{"formula": "SnBaCO", "sg": "P3m1", "xc": "DFT-PBEsol", "volume of the conventional unit cell (Z = 1) [Å³]": 81.00}
{"formula": "KCNS", "sg": "Pbcm", "xc": "DFT-PBEsol", "volume of the conventional unit cell [Å³]": 328.0, "number of formula units Z": 4}
{"formula": "Cu5Sc4La", "sg": "P4/mmm", "xc": "DFT-r2SCAN", "volume of the conventional unit cell (10 atoms) [Å³]": 181.4}
{"formula": "PbTl4Te3", "sg": "I4/mcm", "xc": "BEEF-vdW", "volume of the conventional unit cell [Å³]": 1141, "number of formula units Z": 4}
{"formula": "RuO(SeO3)", "sg": "C2/m", "xc": "HSE06+D3", "volume of the conventional unit cell [Å³]": 284.4, "number of formula units Z": 4, "volume per atom [Å³]": 11.85}
{"formula": "Ag2Te2S", "sg": "C2/m", "xc": "PET-OMat-S (machine-learned potential)", "volume of the conventional unit cell (Z = 4) [Å³]": 558.7}
{"formula": "chalcopyrite cadmium tin arsenide", "xc": "r2SCAN+rVV10", "volume of the conventional unit cell [Å³]": 447.4, "number of formula units Z": 4}
{"formula": "Nb5Ba2O9", "sg": "P4/mmm", "xc": "DFT-r2SCAN", "volume of the conventional unit cell (16 atoms) [Å³]": 213.9}
{"formula": "Zn10PdNi", "sg": "Imm2", "xc": "DFT-HSE06", "volume of the conventional unit cell (Z = 2) [Å³]": 336.7}
{"formula": "Nb2WC3", "sg": "Cm", "xc": "r2SCAN+SOC", "volume of the conventional unit cell [Å³]": 134.1, "number of formula units Z": 2}
{"formula": "ZnPt2Sc", "sg": "P4/mmm", "xc": "DFT-r2SCAN", "volume of the conventional unit cell [Å³]": 63.75, "number of formula units Z": 1, "volume per atom [Å³]": 15.94}
{"formula": "ZnCa4O5", "sg": "I4", "xc": "DFT-PBEsol", "volume of the conventional unit cell [Å³]": 256.5, "number of formula units Z": 2}